AgZn2GaS4 (Ama2) / HSE06 / volume 20.9 Å³ per atom
TaIrCoAl (P4mm) / PBEsol / bulk modulus 243 GPa